monoclinic Ti3Ge5As in C2 / r²SCAN / Ti-site bond length averaged over the 10 nearest neighbours: 2.773 Å